- anticotunnite sodium sulphide: MACE-MPA-0+D3(BJ) (machine-learned potential) cell volume (12 atoms) 244.7 Å³
- alpha-titanium aluminum carbide 312: PET-OMAD-S (machine-learned potential) volume of the unit cell (Z = 2) 149.1 Å³, volume per atom 12.43 Å³
- NbSi<sub>5</sub>C<sub>6</sub> (P3m1, trigonal): PBEsol cell volume V 131.2 Å³, number of formula units Z 1
- Sc<sub>2</sub>SeS (R3m, rhombohedral): PBEsol unit cell volume (hexagonal axes, 12 atoms) 223.3 Å³
- Fe6Co5NiPt2 (Amm2): EAM (force field) volume of the conventional unit cell (Z = 2) 321.2 Å³, volume per atom 11.47 Å³
- NiAuSn<sub>8</sub> (C222, orthorhombic): PBEsol unit-cell volume (20 atoms) 470.1 Å³
- AgCuAl<sub>4</sub> (P4/mcc, tetragonal): OFR2 cell volume (Z = 2) 189.6 Å³
- Sb<sub>4</sub>SSe<sub>5</sub> (C2/m, monoclinic): PET-OMat-S (machine-learned potential) unit cell volume 594.6 Å³, number of atoms in the cell 20
- Sc<sub>4</sub>SeS<sub>4</sub> (C2/m, monoclinic): PET-MAD-S 1.6 (machine-learned potential) volume of the unit cell (18 atoms) 367.8 Å³
- YPtSi (Pnma, orthorhombic): r2SCAN cell volume V (12 atoms) 223.4 Å³
- MgCd<sub>4</sub>Te<sub>5</sub> (I-4m2, tetragonal): HSEsol volume of the unit cell 676.2 Å³, number of formula units Z 2, volume per atom 33.81 Å³
- CoPd<sub>3</sub>Ni<sub>2</sub> (C2/m, monoclinic): LDA volume of the conventional unit cell (12 atoms) 148.6 Å³, volume per atom 12.38 Å³
- rock-salt gallium(III) nitride (Fm-3m, cubic): GFN1-xTB (tight binding) unit cell volume (Z = 4) 88.12 Å³
- Cr4CoGaS8 (F-43m): PBEsol (remark: doubtful) unit cell volume 915.1 Å³, number of formula units Z 4
- Ti<sub>6</sub>GaAlC<sub>2</sub> (P4/mmm, tetragonal): MACE-MPA-0 (machine-learned potential) conventional cell volume 142.2 Å³, number of formula units Z 1, volume per atom 14.22 Å³
- Li4GeS4 (Pnma): r²SCAN+D4 unit cell volume (Z = 4) 662.0 Å³
- CdTiBr<sub>6</sub> (R-3, rhombohedral): BEEF-vdW volume of the unit cell (hexagonal axes) 727.6 Å³, number of formula units Z 3
- TaV<sub>4</sub> (I4/m, tetragonal): BEEF-vdW cell volume V 145.2 Å³, number of atoms in the cell 10, volume per atom 14.52 Å³
- Cd4SSe2Te (R3m): r2SCAN cell volume (hexagonal axes) 708.0 Å³, number of atoms in the cell 24
- Nb<sub>2</sub>ZnAl<sub>3</sub> (R-3m, rhombohedral): r2SCAN volume of the unit cell (hexagonal axes) 277.3 Å³, number of atoms in the cell 18, volume per atom 15.41 Å³
- Sr<sub>4</sub>N<sub>2</sub>HCl (R-3m, rhombohedral): PET-OMAD-S (machine-learned potential) unit cell volume (hexagonal axes, Z = 3) 497.8 Å³
- Cd<sub>2</sub>HfZn<sub>3</sub> (P4/mmm, tetragonal): HSE06 cell volume V (6 atoms) 109.5 Å³
- Li<sub>6</sub>InN<sub>3</sub> (Pnma, orthorhombic): r2SCAN unit cell volume 386.0 Å³, number of formula units Z 4, volume per atom 9.650 Å³
- CsK<sub>2</sub>AgO<sub>2</sub> (I4/mmm, tetragonal): PET-OMat-S (machine-learned potential) cell volume 299.7 Å³, number of formula units Z 2